compound  symmetry  system  functional  remark  result
monoclinic HfO2  -  Nb–N defect pair (Nb_Hf–N_O)  DFT (r2SCAN)  the host may rearrange around N_O–Nb_Hf(+4)  (5+/4+) level relative to the valence band maximum 0.10 eV; (4+/3+) level relative to the valence band maximum 0.36 eV
K2Cd(SeO3)2  R-3m  O vacancy  DD-RSH-CAM  -  (2+/+) level relative to the valence band maximum 0.63 eV; (2+/+) level's depth below the conduction band minimum 6.92 eV; (+/0) level relative to the valence band maximum 3.54 eV; (+/0) level's depth below the conduction band minimum 4.02 eV
amorphous Hf2Si2N2O5  -  N on the O site, mean across sites  hybrid DFT (HSE06)  this method failed its lab check in oxides; a learned potential made the glass  (+/0) level relative to the valence band maximum 1.33 eV; (+/0) level's depth below the conduction band minimum 3.05 eV; (0/-) level relative to the valence band maximum 1.09 eV; (0/-) level's depth below the conduction band minimum 3.29 eV; (+/-) level relative to the valence band maximum 1.21 eV; (+/-) level's depth below the conduction band minimum 3.17 eV
Rb2Pt(CN)4  Imma  H interstitial  hybrid DFT (HSE06)  -  (+/0) level relative to the valence band maximum 2.44 eV; (+/0) level's depth below the conduction band minimum 1.04 eV; (0/-) level relative to the valence band maximum 3.08 eV; (0/-) level's depth below the conduction band minimum 0.41 eV
MgTe2O5  Pbcn  Li substituting for Mg  hybrid DFT (HSE06)  -  (0/-) level relative to the valence band maximum 0.05 eV; (0/-) level's depth below the conduction band minimum 3.32 eV
smirnite (Bi2O2(TeO3))  -  Sb substituting for Te  r²SCAN+rVV10 with HSE06 band edges  -  (+/-) level relative to the valence band maximum 1.03 eV; (+/-) level's depth below the conduction band minimum 2.11 eV
wurtzite GaN  P63mc  C on N's site next to interstitial F  DFT (r2SCAN)  C_N–F_i can rearrange into a lower defect  (0/2-) level relative to the valence band maximum 1.32 eV
Y2Mo3O12  Pba2  Co on Mo's site, site 4c at 0.2 0.51 0.09  hybrid DFT (HSE06)  further charges may be stable  (2-/3-) level relative to the valence band maximum 4.09 eV; (2-/3-) level's depth below the conduction band minimum 0.94 eV